[r²SCAN+rVV10 with HSE06 band edges] P6/mmm YCu5(0001) on F-43m ZnTe(110) (remark: this method failed a lab check: a barrier's change between two metals on one substrate): electron barrier height = 0.84 eV, hole barrier height = 1.20 eV
[r²SCAN+rVV10] P4mm BaTiO3(100) on P4/nmm LaSF(001): work of separation W_sep = 1.09 J m-2, shortest distance across the interface = 2.51 Å, interface dipole = 0.0176 eV
[DFT (LDA)] Ca3Sr3SiS8 (No. 166) (remark: doubtful: it includes the strain energy of another functional's geometry): E_f = -1.91 eV/atom
[HSE06 on a learned potential's paths] zircon-type lutetium orthovanadate (No. 141), migration of the Lu vacancy, ion charge: 3, path: the easiest: migration energy barrier = 2.25 eV
[DFT-r2SCAN] Ca2RbCs2F7 (No. 139): zz component of the Cs electric-field-gradient tensor in its principal axis system = -2.45 ×10²¹ V/m², Cs-site field-gradient asymmetry parameter = 0.00, Cs NQCC (absolute value) = 0.204 MHz, frequency of the uppermost Cs NQR line = 0.044 MHz, zz component of the Rb electric-field-gradient tensor in its principal axis system = 0.36 ×10²¹ V/m², Rb-site field-gradient asymmetry parameter = 0.00
[DFT-r2SCAN] AlGa3Ca4 (No. 25): distance between the nearest gallium and aluminum atoms = 2.65 Å, dNN(Ga–Ga) = 2.68 Å, distance between the nearest calcium and gallium atoms = 3.14 Å, distance between the nearest calcium and aluminum atoms = 3.18 Å
[TM] CuAg2AsTe4 (No. 82), +2% (110) biaxial strain: near-Fermi-level density of states (DOS, window half-width ≈ 0.2 eV) = 0.295 states/eV per atom
[DFT-r2SCAN] Fe12Zr2As7 (No. 6): zirconium 4d density of states at the Fermi energy per eV per zirconium atom = 0.53, iron 3d density of states at the Fermi energy per eV per iron atom = 0.57, arsenic 4s density of states at the Fermi energy per eV per arsenic atom = 0.012, arsenic 4p density of states at the Fermi energy per eV per arsenic atom = 0.093
[DFT-r2SCAN] Ir7Si (No. 225): DOS(EF) (with SOC) = 0.59 per eV per atom, cohesive energy with SOC = 6.28 eV/atom
[r²SCAN+U] NdCeO2Cl2 (No. 99): net moment μ_net not counting the neodymium 4f electrons = 1 μB per formula unit, magnetization excluding the Nd 4f moments = 0.10 T
[DFT-r2SCAN] ZnPt2 (No. 10): Re εr at 633 nm wavelength = -8.3, imaginary part of the dielectric constant at a wavelength of 633 nm = 20
[r²SCAN+rVV10] a-C46H8Si46 (ρ = 2.660 g/cm³) (remark: a learned potential made the glass): scalar pressure P = -8.9 GPa
[DFT-r2SCAN] Re2KCs3O8 (No. 12): energy above hull (E_hull) = 27 meV/atom, cohesive energy per atom = 4.84 eV/atom, volumetric mass density = 5.09 g cm⁻³, formation energy with SOC = -1.927 eV/atom
[DFT-r2SCAN] TaLaGe3 (No. 194), (10-11) surface, Ge-terminated, with La beneath and, on the other side, terminated by 2 Ge, with Ta beneath: γ_avg = 1.25 J m-2, mean surface stress (fxx + fyy)/2 (tension positive) = 1.2 N/m
[DFT-HSE06] V4FeMnO12 (No. 5), (010) surface, terminated by 2 O, with FeV2 beneath, from the bulk band edges: VBM depth below vacuum = 7.16 eV
[DFT-r2SCAN] ZnAgSr (No. 12): plasma frequency = 4.33 eV, vF,rms = 5.57 ×10⁵ m/s, product of resistivity and mean free path = 16.0 ×10⁻¹⁶ Ω m², minimum unscreened plasma frequency = 3.15 eV, ωp,max = 5.40 eV, resistivity scaling figure of merit ρλ for the best axis = 11.2 ×10⁻¹⁶ Ω m²